Computed values

Compound; Symmetry; System; Theory; Result
ordered Mg0.5Hg0.5Se; Cm; -; r²SCAN+rVV10; heat of formation -0.83 eV atom⁻¹
Ag2Ga2GeO6; C2/m; at 6 GPa; PET-OMAD-S (machine-learned potential); lowest zone-centre optic mode frequency (negative when imaginary) 55.69 cm-1
HgZn3Se2Te2; R3m; -1% uniaxial strain along [1-100]; GGA-PBEsol; "total energy per atom referenced to zero strain 0.396 meV per atom; σ (uniaxial, tension positive) -0.510 GPa"
ZnGa4P4S; R3m; -; r²SCAN+rVV10; "ΔE vs. competing phases 21 meV per atom; E_coh per atom 3.69 eV atom⁻¹"
Sr4Hf3O10 (strontium hafnium oxide); I4/mmm; n-type conduction; HSE06 with spin–orbit coupling; "Seebeck coefficient S at T = 300 K and doping concentration 1e+18 cm⁻³ -453 uV/K; Seebeck coefficient S at T = 300 K and doping concentration 1e+19 cm⁻³ -257 uV/K; Seebeck coefficient S at T = 300 K and doping concentration 1e+20 cm⁻³ -87 uV/K; Seebeck coefficient S at T = 300 K and doping concentration 1e+21 cm⁻³ -32 uV/K"
Rh2Zn2Si (rhodium zinc silicide); P4/mbm; -; r²SCAN; "ε1 at 633 nm 9.0; ε2 at 633 nm 12"
GdMn2Ge2 (gadolinium manganese germanide); I4/mmm; Mössbauer hyperfine parameters of 155Gd; r²SCAN; "Gd IS (vs. SmPd3 source) 0.61 mm/s; eQV_zz(Gd) -1.08 mm/s; Vzz(Gd) -2.45 ×10²¹ V/m²; EFG asymmetry (Gd) 0.88"
AgLaO2 (silver lanthanum oxide); P63/mmc; -; r²SCAN+D4; "lowest zone-centre optic mode frequency (negative when imaginary) -48.06 cm-1; orientationally averaged electronic relative permittivity εr,∞ 5.197; direction-averaged n(0) 2.280; extraordinary minus ordinary refractive index -0.106"
Na2CdO2; P21/c; -; r²SCAN; r2SCAN band gap before spin-orbit correction 1.39 eV
intermetallic Au8Cu3; C2/m; -; r²SCAN; "a-axis length 9.217 Å; cell parameter along the b axis 3.771 Å; c 10.57 Å"
ordered Hf0.25Ti0.75N; Cmmm; -; r²SCAN; "5d-projected local density of states at the Fermi level per eV per hafnium atom 0.28; 3d-projected local density of states at the Fermi level per eV per titanium atom 0.84; 2p-projected local density of states at the Fermi level per eV per nitrogen atom 0.11"
KGaH2; Cmcm; -; r²SCAN; "Pugh's ductility index (B/G) 1.65; longitudinal sound velocity vL 3.90 km/s; transverse speed of sound 2.26 km/s; average speed of sound 2.50 km/s; Debye temperature (ΘD) 285 K; minimum lattice thermal conductivity κ_min 0.68 W/m·K"